Simulation summary

Q: What does r²SCAN give for La1 N1 P1 Ru2 (space group Cmcm, #63)?
A: The ħω_p,a is 3.0 eV, the b-axis plasma energy is 4.0 eV and the Drude plasma energy ħω_p in the c direction is 4.0 eV.

Q: What does r2SCAN+rVV10 give for SrMg2As2(0001) (P-3m1) covered by Ti3Al(0001) (P6_3/mmc)?
A: The shortest film–substrate distance is 2.63 Å and the interface dipole potential is 1.64 eV.

Task: estimate the r²SCAN result for Ti3InC2 MAX phase.
Answer: calculated bandgap 0.00 eV

Q: What does r²SCAN give for BaPdPtGa2 (space group I-4m2)?
A: The 4s orbital population per Ga atom (occupied states) is 1.4, the E_F-referenced center of mass of the occupied Ga 4s partial DOS is -6.38 eV, the 4p orbital population per Ga atom (occupied states) is 2.3 and the E_F-referenced center of mass of the occupied Ga 4p partial DOS is -2.78 eV.

Q: What does r²SCAN give for Pd20 Sb7 (space group R-3, #148)?
A: The 4d orbital population per Pd atom (occupied states) is 9.4, the E_F-referenced center of mass of the occupied Pd 4d partial DOS is -2.94 eV, the 5s orbital population per Sb atom (occupied states) is 1.5, the E_F-referenced center of mass of the occupied Sb 5s partial DOS is -10.38 eV, the 5p orbital population per Sb atom (occupied states) is 3.2 and the E_F-referenced center of mass of the occupied Sb 5p partial DOS is -4.51 eV.

Task: estimate the r²SCAN result for NiAs-type CrTe (space group P63/mmc).
Answer: Cr magnetic moment 3.86 Bohr magnetons and Te magnetic moment -0.15 Bohr magnetons
As measured, it has an ordered moment of 2.45 μB (NiAs type, for Cr).

Q: What does r2SCAN+rVV10 give for Br1 I1 Rb1 Tl1 (space group P4/mmm, #123)?
A: The principal component of the electric field gradient at the iodine site is 11.5 ×10²¹ V/m², the iodine electric field gradient (EFG) asymmetry parameter is 0.00, the unsigned quadrupole coupling constant (QCC) of I is 191 MHz, the highest-frequency I NQR line is 57.2 MHz, the principal component of the electric field gradient at the bromine site is -6.34 ×10²¹ V/m² and the bromine electric field gradient (EFG) asymmetry parameter is 0.00.

Task: estimate the MEAM (force field) result for PtNi3 (space group R-3m) (+3% shear strain between [1-100] and [0001]).
Answer: lowest zone-centre optic mode frequency (negative when imaginary) 79.99 cm-1

Task: estimate the r²SCAN result for BaMg2CrN4 (space group Pmn21).
Answer: minimum Cr–N interatomic distance 1.72 Å, minimum Mg–N interatomic distance 2.06 Å and minimum Ba–N interatomic distance 2.61 Å

Task: estimate the r²SCAN result for Ni5 Ti1 Zn2 (space group I4/mmm, #139).
Answer: interband ε_2 at 0.5 eV 60, interband ε_2 at 0.75 eV 40, interband ε_2 at 1 eV 35, interband ε_2 at 1.25 eV 40, interband ε_2 at 1.5 eV 37 and interband ε_2 at 2 eV 34

Task: estimate the r2SCAN+rVV10 result for Bi2 F2 Rb2 S3 (space group C2/m, #12).
Answer: calculated bandgap 1.81 eV

Q: What does r²SCAN give for In1 Pd1 Te1 (space group F-43m, #216)?
A: The reflection dip wavelength λ_dip is 400 nm and the dip reflectance is 44 %.